Simulation summary

Task: estimate the r2SCAN+rVV10 result for Sr₂HfNbO₆ [P2₁/c, #14].
Answer: unit cell volume 265.4 Å³ and number of atoms in the cell 20

Task: estimate the DFT-r2SCAN result for Sc₈MnZn₂ [C2/m, #12].
Answer: conventional cell volume (Z = 2) 471.5 Å³

Task: estimate the OFR2 result for Li₂CuAgO₄ [Pmm2, #25].
Answer: volume of the conventional unit cell 89.95 Å³, number of atoms in the cell 8 and volume per atom 11.24 Å³

Task: estimate the DFT-r2SCAN result for Cr₂VO₅ [P1̄, #2].
Answer: volume of the unit cell (Z = 2) 159.2 Å³ and volume per atom 9.950 Å³

Q: What does DFT-PBEsol give for Hf₃ZrRu₄ [Pmmm, #47]?
A: The volume of the unit cell is 132.8 Å³ and the number of formula units Z is 1.

Task: estimate the DFT-r2SCAN result for RbMg₄PAs₂ [P4/mmm, #123].
Answer: unit cell volume 202.9 Å³, number of formula units Z 1 and volume per atom 25.36 Å³

Q: What does r2SCAN+rVV10 give for K2In2BiSb [P4/nmm]?
A: The unit cell volume (Z = 2) is 437.0 Å³.

Q: What does DFT-r2SCAN give for Ca3Mg2Zn7 [R-3m]?
A: The unit-cell volume (hexagonal axes, Z = 3) is 708.5 Å³ and the volume per atom is 19.68 Å³.

Task: estimate the MACE-MPA-0 (machine-learned potential) result for Ca₂InPN₄ [Pmn2₁, #31].
Answer: conventional cell volume (Z = 2) 236.3 Å³

Task: estimate the rev-vdW-DF2 result for L21 Co₂FeGe.
Answer: volume of the conventional unit cell 184.8 Å³ and number of atoms in the cell 16

Q: What does SevenNet-0 (machine-learned potential) give for Fe₃Ga₂Ge₄ [Cmcm, #63] (remark: doubtful: it relaxed to a cell whose proportions differ from the given one's by over 8%)?
A: The cell volume (36 atoms) is 507.5 Å³.

Q: What does DFT-PBEsol give for Pb₂Cd₂Se₂TeS [P4/mmm, #123]?
A: The unit cell volume is 207.5 Å³ and the number of formula units Z is 1.

Q: What does DFT-r2SCAN give for Cu3Si [Pmmn]?
A: The cell volume is 93.04 Å³, the number of atoms in the cell is 8 and the volume per atom is 11.63 Å³.

Task: estimate the DFT-r2SCAN result for LuCoC₂ [P4/nmm, #129].
Answer: volume of the unit cell (Z = 2) 85.28 Å³

Q: What does DFT-PBEsol give for NbCrGe [P6̄2m, #189]?
A: The unit cell volume is 128.8 Å³, the number of formula units Z is 3 and the volume per atom is 14.32 Å³.

Q: What does DFT-r2SCAN give for Mo₆AgC [Amm2, #38]?
A: The cell volume (160 atoms) is 2350 Å³.